First-principles data

Na2TeO4 (space group Pbcn) | DFT-r2SCAN | density 4.37 g/cm³ | cohesive energy 3.82 eV/atom; vs observed: density 4.28 g/cm³ (orthorhombic, measured density)
Sc2MoZn5 (space group I4mm) | MS-PBEl | calculated band gap 0.00 eV
Zn3WN4 (space group Pmn21), N_i | r2SCAN with HSE06 band edges (remark: further charges may be stable) | zero phonon line (electron capture at charge +1) 2.42 eV | relaxation energy (electron capture at charge +1) 0.60 eV | emission peak if radiative (electron capture at charge +1) 1.82 eV | emission width at 300 K (electron capture at charge +1) 0.61 eV
Ti6Mo2Zn (space group C2/m), (40-3) surface, ending in Ti6Mo2Zn over Ti6Mo2Zn | DFT-r2SCAN | surface energy 2.10 J/m2
Ge5SSe2Te2 (space group R3m) | ωB97X (remark: doubtful: the k-mesh, or the interpolation on it, may be too coarse) | calculated band gap 5.85 eV
Mg5InGa2 (space group Imm2) | DFT-r2SCAN | plasma frequency 7.04 eV | rms Fermi velocity 10.7 ×10⁵ m/s | resistivity times mean free path 10.9 ×10⁻¹⁶ Ω m² | lowest plasma frequency 5.58 eV | highest plasma frequency 7.95 eV | resistivity times mean free path along best axis 8.89 ×10⁻¹⁶ Ω m²
LaZn2Ga2 (space group P4/nmm) | DFT-r2SCAN | calculated band gap 0.00 eV
Be12BC5 (space group P4/mmm) | DFT-r2SCAN | phonon-limited resistivity at 300 K along the best direction in r2SCAN, with any correction for spin-orbit coupling 23.94 μΩ cm
LaCu3Co4O12 (space group Im-3), at 600 K | r2SCAN+U | isotopically pure lattice thermal conductivity 11 W/(m K) | isochoric heat capacity 4.12 MJ/(m³ K) | heat capacity weighted anharmonic linewidth percent of frequency 1.7 | cubic forces at classical thermal displacements percent of harmonic 18
PbCdS2 (space group C2/m) | r2SCAN+rVV10 | mean distance from the Cd site to its 3 nearest neighbours 2.744 Å
C6H13O3PSe (space group Cc) | r2SCAN+SOC | valence spin splitting 6 meV | conduction spin splitting 11 meV
Ac3PdO6 (space group P-1) | DFT-r2SCAN | nearest neighbours (Pd–O) 1.96 Å | nearest neighbours (Ac–O) 2.40 Å